We ran mBEEF on a neutral gold-on-copper antisite defect in LaAuCu4 (#216) (cell size N_atoms = 24) and found that its mean density of states in a window of roughly ±0.4 eV centred on EF is 0.444 states/eV per atom. We ran GGA-PBEsol on Sc7Ge2Te2 (Imm2) (+1.5% uniaxial strain along [001], other dimensions held) and found that its mean density of states in a window of roughly ±0.4 eV centred on EF is 1.021 states/eV per atom, its total energy per atom referenced to zero strain is 1.472 meV atom⁻¹ and its uniaxial stress (tension positive) is 1.705 GPa. We ran SG4 on a neutral strontium vacancy in Sr3InO (#221) (cell size N_atoms = 40) and found that its mean density of states in a window of roughly ±0.4 eV centred on EF is 0.686 states/eV per atom. When a neutral La vacancy (7-fold site) in La3InSn3 (P-1) (28-atom cell) is calculated with GGA-PBEsol, the mean density of states in a window of roughly ±0.4 eV centred on EF is 0.697 states/eV per atom. When CaCuBN (#129) is calculated with MS1, the mean density of states in a window of roughly ±0.4 eV centred on EF is 0.250 states/eV per atom. When a substitutional zinc impurity at the platinum site in MnPtNi2 (#119) (1 out of 8) is calculated with DFT-LDA, the mean density of states in a window of roughly ±0.4 eV centred on EF is 1.192 states/eV per atom, the net magnetic moment of the simulation cell (spin only) is 0.012 μ_B and the maximum site-projected spin moment is 3.032 μ_B. When a substitutional zirconium impurity at the scandium site in ScIrGa2 (#11) (1 out of 8) is calculated with GGA-PBEsol, the mean density of states in a window of roughly ±0.4 eV centred on EF is 0.557 states/eV per atom. We ran GGA-PBEsol on ordered TiTa0.5Nb0.5Cu4 (#12) (remark: doubtful: it relaxed to a cell whose proportions differ from the given one's by over 8%) and found that its mean density of states in a window of roughly ±0.4 eV centred on EF is 0.442 states/eV per atom, its G_Hill is 81.47 GPa, its Hill Young's modulus EH is 211.5 GPa, its largest normal-mode wavenumber at the simulation cell's Brillouin-zone center is 310.1 cm⁻¹, its mixing energy relative to TiNbCu4 and TiTaCu4 in the Immm structure is 0.158 meV atom⁻¹ and its ν (Hill average) is 0.298. We ran HSE06+D3(BJ) on a substitutional germanium impurity at the antimony site in BiSbAs2 (#160) (1 out of 7) and found that its mean density of states in a window of roughly ±0.4 eV centred on EF is 0.150 states/eV per atom. When AlGa5N5As (#156) (under 12 GPa) is calculated with MS-PBEl, the mean density of states in a window of roughly ±0.4 eV centred on EF is 0.113 states/eV per atom. When TmAl2 (Fd-3m) is calculated with GGA-PBEsol, the mean density of states in a window of roughly ±0.4 eV centred on EF is 2.737 states/eV per atom, the spin polarization near EF is -79.59 % and the maximum site-projected spin moment is 1.323 μ_B. When Cd4FeOTeSe3 (#1) is calculated with r²SCAN (remark: doubtful: the run may have ended in a false, metastable or unconverged electronic or spin state), the mean density of states in a window of roughly ±0.4 eV centred on EF is 0.280 states/eV per atom and the spin polarization near EF is -97.42 %. When a neutral iridium-on-gallium antisite defect in Sr2Ir2GaSi (#99) (cell size N_atoms = 24) is calculated with AM05, the mean density of states in a window of roughly ±0.4 eV centred on EF is 0.459 states/eV per atom. When a substitutional cadmium impurity at the gold site in LaYAuSi3 (#69) (1 out of 4) is calculated with r2SCAN+SOC, the mean density of states in a window of roughly ±0.4 eV centred on EF is 0.332 states/eV per atom. When a neutral Ca-on-Y antisite in CaY2SnN (P4/mmm) (30-atom cell) is calculated with r²SCAN, the mean density of states in a window of roughly ±0.4 eV centred on EF is 0.360 states/eV per atom. We ran r²SCAN on Rh3Pt5 (#139) and found that its mean density of states in a window of roughly ±0.4 eV centred on EF is 1.539 states/eV per atom. When Hf substituting for Mo in A15 Mo3Si (Pm-3n) (8.33% Hf) is calculated with HSE, the mean density of states in a window of roughly ±0.4 eV centred on EF is 0.378 states/eV per atom. We ran SCAN on Zn3PbS4 (#221) and found that its mean density of states in a window of roughly ±0.4 eV centred on EF is 0.142 states/eV per atom. When UIrSi (#62) is calculated with r²SCAN, the mean density of states in a window of roughly ±0.4 eV centred on EF is 0.994 states/eV per atom, the spin polarization near EF is 32.80 % and the maximum site-projected spin moment is 1.826 μ_B. When a neutral nickel vacancy (12-fold site) in BaNi3Ge2 (#194) (cell size N_atoms = 36) is calculated with GGA-PBEsol, the mean density of states in a window of roughly ±0.4 eV centred on EF is 0.622 states/eV per atom. We ran WC on L11 PtCu (#166) and found that its mean density of states in a window of roughly ±0.4 eV centred on EF is 0.531 states/eV per atom. We ran GGA-PBEsol on Al substituting for Sn in La6Sn2NO (Fm-3m) (1 in 8) and found that its mean density of states in a window of roughly ±0.4 eV centred on EF is 0.729 states/eV per atom. We ran GGA-PBEsol on a neutral germanium vacancy in Ti5Ge2Sb (#140) (cell size N_atoms = 32) (remark: doubtful: it relaxed to a cell whose proportions differ from the given one's by over 8%) and found that its mean density of states in a window of roughly ±0.4 eV centred on EF is 1.049 states/eV per atom. When Co3Pt2Cu7 (#10) is calculated with r²SCAN, the mean density of states in a window of roughly ±0.4 eV centred on EF is 0.452 states/eV per atom, the spin polarization near EF is -34.73 %, the maximum site-projected spin moment is 2.042 μ_B and the mixing energy relative to Co5Cu7 and Pt5Cu7 in the Cmmm structure is -52.03 meV atom⁻¹.